DFT results

Calculations on glassy Mo<sub>46</sub>Ni<sub>27</sub>W<sub>27</sub> with r2SCAN (remark: a learned potential made the glass) yield a Kubo-Greenwood resistivity at 300 K of 122 μΩ cm. Calculations on glassy Ni<sub>54</sub>Ti<sub>27</sub>Hf<sub>19</sub> with r2SCAN (remark: a learned potential made the glass) yield a Kubo-Greenwood resistivity at 300 K of 198 μΩ cm. Calculations on glassy Zr<sub>54</sub>Nb<sub>46</sub> with r2SCAN (remark: a learned potential made the glass; some cells are partly ordered) yield a Kubo-Greenwood resistivity at 300 K of 127 μΩ cm. With r2SCAN, we obtain for amorphous Cu58Zr42 (remark: a learned potential made the glass) a Kubo-Greenwood resistivity at 300 K of 179 μΩ cm.